Tl3SeO4F [No. 140] was studied in r2SCAN meta-GGA, where its volume of the unit cell equals 673.9 Å³ and its number of atoms in the cell equals 36. ThCo3Ni2 [No. 191] was studied in r2SCAN+rVV10, where its volume of the unit cell (6 atoms) equals 83.10 Å³. Within r2SCAN+rVV10, Cs3HoSc2Te6 [No. 12] is found to have a volume of the unit cell of 874.1 Å³, a number of formula units Z of 2 and a volume per atom of 36.42 Å³. Within SevenNet-0 (machine-learned potential), Ni2CuIn [No. 47] is found to have a volume of the unit cell of 53.71 Å³ and a number of formula units Z of 1. Within HSE06 hybrid DFT, PbZnSeTe [No. 156] is found to have a volume of the unit cell (Z = 3) of 399.1 Å³. Within SevenNet-0 (machine-learned potential), YIn2 [No. 129] is found to have a volume of the unit cell of 163.0 Å³ and a number of formula units Z of 2. Ir3Pd3Ge2Si [No. 38] was studied in MACE-MPA-0 (machine-learned potential), where its volume of the unit cell equals 264.9 Å³, its number of formula units Z equals 2 and its volume per atom equals 14.72 Å³. Within LDA+SOC, UNi4Al [No. 216] is found to have a volume of the unit cell of 305.0 Å³, a number of formula units Z of 4 and a volume per atom of 12.71 Å³. Within DFT-LDA, Ca2AgIn [No. 225] is found to have a volume of the unit cell of 391.0 Å³ and a number of formula units Z of 4. Within r2SCAN meta-GGA, Hf(AsO4)Cl [No. 15] is found to have a volume of the unit cell (28 atoms) of 479.9 Å³. Within r2SCAN meta-GGA, CsHf2Sb2N [No. 123] is found to have a volume of the unit cell (Z = 1) of 169.5 Å³. Within revPBE+D3, TlPbI3 [Cmcm] (remark: D3 may have made this false) is found to have a volume of the unit cell of 846.4 Å³ and a number of atoms in the cell of 20. Al6B [No. 166] was studied in r2SCAN meta-GGA, where its volume of the unit cell (hexagonal axes) equals 613.2 Å³ and its number of atoms in the cell equals 42. Rb2KInF6 [No. 87] was studied in DFT (PBE), where its volume of the unit cell (Z = 2) equals 396.6 Å³ and its volume per atom equals 19.83 Å³. Within r2SCAN meta-GGA, MgFe3C [R-3m] is found to have a volume of the unit cell (hexagonal axes) of 178.2 Å³ and a number of formula units Z of 3. Mn2Fe3Pt3 [No. 166] was studied in PET-OMat-S (machine-learned potential) (remark: not the ground state), where its volume of the unit cell (hexagonal axes, 24 atoms) equals 335.9 Å³. Cd3Te2Se [No. 36] was studied in Stillinger-Weber (force field), where its volume of the unit cell equals 761.9 Å³ and its number of atoms in the cell equals 24. Within r2SCANh, Sr3V2O8 [R-3m] is found to have a volume of the unit cell (hexagonal axes) of 544.8 Å³ and a number of formula units Z of 3. Within PET-OMat-S (machine-learned potential), Cs5AgSe3 [No. 189] is found to have a volume of the unit cell (Z = 1) of 432.9 Å³. Within DFT (PBE), Pb3O4 [P42/mbc] is found to have a volume of the unit cell of 555.5 Å³ and a number of formula units Z of 4. C7H8O2Se [No. 2] was studied in rVV10, where its volume of the unit cell (Z = 2) equals 354.9 Å³ and its volume per atom equals 9.857 Å³. NiCdZn2O4 [Cm] was studied in DFT (PBE), where its volume of the unit cell equals 212.5 Å³ and its number of atoms in the cell equals 16. Cu3La2AlO6 [No. 12] was studied in SevenNet-l3i5 (machine-learned potential), where its volume of the unit cell equals 364.3 Å³ and its number of atoms in the cell equals 24. Within revPBE0, Ca2MgNAs [No. 123] (remark: doubtful: the cell isn't fully relaxed) is found to have a volume of the unit cell (Z = 1) of 97.55 Å³.